First-principles data

compound	space group	functional	result
NiZnGa₄	I4/mcm, no. 140	r2SCAN	formation energy relative to the convex hull 34 meV per atom; cohesive energy 3.07 eV/atom; DOS at E_F 0.32 per eV per atom; bare Sommerfeld coefficient 4.56 mJ/(mol K²); crystal density 7.31 g/cc
PtCu4Ni2	P-1	PBEsol+DMFT	coefficient of the T-linear term in the electronic heat capacity 18.347 mJ/(mol K²)